First-principles data

monoclinic Ra5O(O2)F6 in Cm, monoclinic / r²SCAN+rVV10 / calculated band gap 3.24 eV
HfSTe in P3m1, sheet, 1 layer / PBE+D3(BJ) / cleavage energy 0.43 J/m2
tetragonal CoAg in P4/nmm, tetragonal / PET-OMat-S (machine-learned potential) / bulk modulus 115 GPa
AlInN2 in P-4m2 / MACE-MPA-0 (machine-learned potential) / elastic Debye temperature 519.9 K